First-principles data

| compound | space group | theory | result |
|---|---|---|---|
| Fe2Co3Ni3 | P-4m2 | MEAM (force field) | unit cell volume (8 atoms) 90.29 Å³ |
| chalcopyrite-ordered Ga$_{2}$SbAs | - | r2SCAN+rVV10 | unit cell volume 405.1 Å³; number of formula units Z 4; volume per atom 25.32 Å³ |
| GaSc$_{2}$P | Cmcm | r2SCAN+rVV10 | unit cell volume 308.6 Å³; number of formula units Z 4 |
| V$_{2}$CaSrO$_{6}$ | Cmcm | PBE+U | unit cell volume 464.8 Å³; number of formula units Z 4 |
| HfZrTiTeS5 | P1 | r2SCAN+D3(BJ) | unit cell volume 209.6 Å³; number of formula units Z 1 |
| Re$_{2}$Pt$_{2}$SeTe$_{7}$ | P3m1 | r2SCAN+rVV10 | unit cell volume (12 atoms) 303.7 Å³ |
| Mg$_{2}$Rh$_{6}$Ca$_{3}$Sr | R3m | PET-OMat-S (machine-learned potential) | unit cell volume (hexagonal axes) 698.6 Å³; number of formula units Z 3 |
| BaCs$_{4}$P | P4/nmm | r2SCAN | unit cell volume 954.8 Å³; number of atoms in the cell 12 |
| CdBa$_{2}$Se$_{3}$ | Pnma | r2SCAN+rVV10 | unit cell volume (24 atoms) 745.0 Å³; volume per atom 31.04 Å³ |
| HfMgGeO$_{5}$ | Cmc2$_{1}$ | PBEsol | unit cell volume (32 atoms) 384.1 Å³; volume per atom 12.00 Å³ |
| NbPSe | Immm | r2SCAN | unit cell volume 211.1 Å³; number of atoms in the cell 12; volume per atom 17.59 Å³ |
| SnPbZnMgS$_{4}$ | P2/m | PBEsol | unit cell volume (8 atoms) 164.7 Å³ |
| Y2MgTe4 | C2/m | r2SCAN+rVV10 | unit cell volume 447.9 Å³; number of formula units Z 2; volume per atom 31.99 Å³ |
| Pb3Sn2SeTe4 | I4mm | PBE0-1/3+SOC | unit cell volume (Z = 2) 658.4 Å³ |
| 1T-NbTe2 | P-3m1 | PBE+D3(BJ) | unit cell volume 75.14 Å³; number of formula units Z 1 |
| LiTa(BO3)2 | R-3 | r2SCAN | unit cell volume (hexagonal axes) 295.5 Å³; number of atoms in the cell 30; volume per atom 9.850 Å³ |
| Sn5Ge4Si3 | P3m1 | SCAN+rVV10 | unit cell volume (Z = 1) 317.2 Å³ |
| In$_{2}$SeS | R3m | PBE+D3(BJ) | unit cell volume (hexagonal axes) 329.9 Å³; number of formula units Z 3 |
| ZnNi$_{2}$Sc$_{3}$ | P4/mmm | HSE06 | unit cell volume 100.4 Å³; number of formula units Z 1; volume per atom 16.74 Å³ |
| Fe2Pt3PdNi2 | Pmm2 | SevenNet-0 (machine-learned potential) | unit cell volume 108.6 Å³; number of formula units Z 1 |
| In$_{6}$P$_{4}$SbAs | Cm | PET-MAD-S 1.6+D3(BJ) (machine-learned potential) | unit cell volume 650.8 Å³; number of atoms in the cell 24 |
| PdCsF$_{6}$ | R$\bar{3}$ | r2SCAN | unit cell volume (hexagonal axes) 407.0 Å³; number of atoms in the cell 24; volume per atom 16.96 Å³ |
| MgNi2Ga | P4/mmm | vdW-DF-cx | unit cell volume 51.18 Å³; number of atoms in the cell 4 |
| Sb2POCl | P4/nmm | SevenNet-0 (machine-learned potential) | unit cell volume 222.2 Å³; number of atoms in the cell 10; volume per atom 22.22 Å³ |